DFT results

formula, space group, system, theory, remark, result, measured
SnPtSeS2, C2/m, -, rev-vdW-DF2, -, lowest Γ-point phonon frequency excluding acoustic modes (imaginary reported as negative) 25.59 1/cm, -
manganese disilicide, I4/mcm, -, PBEsol, -, lowest Γ-point phonon frequency excluding acoustic modes (imaginary reported as negative) 128.9 1/cm, -
D022 Ni3V, I4/mmm, applied [100]–[001] shear of +2.25%, r2SCAN, -, lowest Γ-point phonon frequency excluding acoustic modes (imaginary reported as negative) 209.6 1/cm, -
Sc5PTe4, Immm, -, PBEsol, -, lowest Γ-point phonon frequency excluding acoustic modes (imaginary reported as negative) 39.41 1/cm, -
Sn5Si2C, Cmm2, -, MACE-MPA-0 (machine-learned potential), doubtful: it relaxed to a cell whose proportions differ from the given one's by over 8%, lowest Γ-point phonon frequency excluding acoustic modes (imaginary reported as negative) 16.84 1/cm, -
HgZn2AsI3, Pm, "(010) plane strained biaxially by +2.4%, remaining dimensions unchanged", r2SCAN, -, lowest Γ-point phonon frequency excluding acoustic modes (imaginary reported as negative) 24.33 1/cm, -
sphalerite zinc selenide, -, +3% uniaxial deformation along [111], PBEsol, -, "lowest Γ-point phonon frequency excluding acoustic modes (imaginary reported as negative) 198.8 1/cm; lattice thermal conductivity at 300 K, averaged over x, y and z 16.66 W m-1 K-1; c-axis component of the lattice thermal conductivity tensor at 300 K 17.18 W m-1 K-1; average κL at 300 K (isotopically pure) 17.48 W m-1 K-1", "unstrained ZnSe (F-43m): thermal conductivity = 0.19 W/(cm K) (300 K, lattice part)"
YLu3O8, Cm, -, HSE06, -, lowest Γ-point phonon frequency excluding acoustic modes (imaginary reported as negative) 99.95 1/cm, -
PdCoGe4, R-3m, -, HSE06, -, lowest Γ-point phonon frequency excluding acoustic modes (imaginary reported as negative) 60.76 1/cm, -
Al5N2PAs2, R3m, -, r2SCAN, -, lowest Γ-point phonon frequency excluding acoustic modes (imaginary reported as negative) 58.87 1/cm, -
ZnCuIrEu, R3m, -, r2SCAN, -, lowest Γ-point phonon frequency excluding acoustic modes (imaginary reported as negative) 62.11 1/cm, -
LuSr2PO6, Fm-3m, initial symmetry R-3, PBEsol, -, lowest Γ-point phonon frequency excluding acoustic modes (imaginary reported as negative) 51.62 1/cm; mean electronic dielectric constant ε∞ 4.157; polarization-averaged long-wavelength refractive index 2.039; linear birefringence (e-ray index minus o-ray index) 0.000, -